We ran r2SCAN+rVV10 on a random solid solution of ZnSnAs₀.₅P₁.₅ (space group I4̄2d) and found that its average zinc–arsenic nearest-neighbour (NN) separation is 2.45 Å, its average zinc–phosphorus nearest-neighbour (NN) separation is 2.37 Å, its average tin–arsenic nearest-neighbour (NN) separation is 2.59 Å and its average tin–phosphorus nearest-neighbour (NN) separation is 2.52 Å.
When a random solid solution of LaRh₀.₅Pt₀.₅ (space group Cmcm) is calculated with r²SCAN, the average lanthanum–rhodium nearest-neighbour (NN) separation is 3.06 Å, the average lanthanum–platinum nearest-neighbour (NN) separation is 3.10 Å, the ⟨dNN(Rh–Rh)⟩ is 3.02 Å, the average rhodium–platinum nearest-neighbour (NN) separation is 2.99 Å and the ⟨dNN(Pt–Pt)⟩ is 2.98 Å.
When a random solid solution of Ba₀.₃₆₉Ca₀.₆₃₁O (space group Fm3̄m) is calculated with r²SCAN, the average barium–oxygen nearest-neighbour (NN) separation is 2.68 Å and the average calcium–oxygen nearest-neighbour (NN) separation is 2.49 Å.